Calculated properties

At the r2SCAN level, CsCrUO6(OH)·H2O (P21/c) shows an electron effective mass m_n* (density of states) of 12 m₀, a conduction-band effective DOS at 300 K of 1.1e+21 cm^-3, an energy offset of the second conduction band from the first of 0.00 eV, a hole effective mass of 17 m₀, a hole DOS effective mass of 11 m₀ and a valence band effective density of states N_v at 300 K of 9.7e+20 cm^-3.
According to r2SCAN+rVV10, ScPaBr6 (C2/m) has a formation energy relative to the convex hull of 71 meV per atom, an E_coh per atom of 4.22 eV/atom, a crystallographic density D_x of 4.88 g cm⁻³ and a ΔE_f with SOC of -1.715 eV/atom.
According to r2SCAN+rVV10, MoS2SeTeW (P3m1) (temperature: 600 K) (remark: metallic, and in good metals electrons carry most of the heat; the lattice part leaves out scattering by electrons, so may be too high) has an a-axis lattice thermal conductivity of 30 W m-1 K-1, a κ_L along b of 30 W m-1 K-1 and a lattice thermal conductivity along the c axis of 0.38 W m-1 K-1.
According to r2SCAN, Au4MgYZn2 (R-3m) has an elastic shear modulus of 29.2 GPa, a Young modulus of 79.5 GPa, a Poisson's coefficient ν of 0.36, a crystallographic density D_x of 11.7 g cm⁻³, a bulk modulus (K) of 93.7 GPa and an A_U of 2.0.
At the rev-vdW-DF2 level, Ti2Te3Se3 (Pm) shows a density of states within about 0.4 eV of the Fermi energy of 0.331 states/eV per atom and an E_mix (ref. TiSe3 and TiTe3, both P21/m) of 1.921 meV per atom.
According to HSE06, Cd_{Sb} in CdKSb (P4/nmm) has a (0/+) defect level above the top of the valence band of 0.36 eV and a (0/+) defect level below the bottom of the conduction band of 0.01 eV.
At the r2SCAN with HSE06 band edges level, V_{Si} in AsBePSi (Cc) (remark: further charges may be stable) shows a photoluminescence linewidth at 300 K for recombination of a conduction-band electron with the defect in charge state +1 of 0.34 eV.
According to r2SCAN+U, Ba2PtTiO6 (Fm-3m) has a magnetization M of 0.00 μB per atom.
According to r2SCAN, Ir9La2Sr (R-3m) has a DOS at the Fermi level of 0.77 per eV per atom.
At the r2SCAN level, Co7Fe (Im-3m) shows a site-projected magnetic moment of Fe of 3.00 μB.
At the G0W0@r2SCAN (with r2SCAN's spin-orbit coupling added) level, Ca4BiI5 (C2/m) shows a calculated lowest direct energy gap at the G0W0 level including spin–orbit interaction of 2.72 eV and a calculated direct QP gap minus fundamental QP gap (G_0W_0, SOC included) of 0.06 eV.
At the r2SCAN+rVV10 level, CmIBr2 (C2/m) shows a magnitude of e²qQ/h at the Br site of 63.9 MHz and a highest NQR transition frequency for Br of 32.3 MHz.